Computed values

At the PET-MAD, by heating in classical dynamics level, TaO5As (Cmc21, orthorhombic) (temperature: 1200) shows a temperature of the first symmetry change of the time-averaged structure in molecular dynamics with a universal interatomic potential of 112 K.